{"compound": "Ta3Si2N6", "space_group": "No. 194", "method": "r2SCAN, with independent particles", "film's extinction coefficient k at 248 nm": 1.28, "film's refractive index n at 248 nm": 2.74}
{"compound": "Ba2OsIr3B4", "space_group": "No. 115", "method": "r2SCAN, with independent particles", "film's extinction coefficient k at 248 nm": 1.52, "film's refractive index n at 248 nm": 2.44}
{"compound": "Ruddlesden-Popper Sr4Fe3O10", "method": "r2SCAN+U, with independent particles", "film's extinction coefficient k at 248 nm": 0.37, "film's refractive index n at 248 nm": 1.43}
{"compound": "Sc2Pt", "space_group": "Pnma", "method": "r2SCAN, with independent particles", "film's extinction coefficient k at 248 nm": 2.23, "film's refractive index n at 248 nm": 2.27}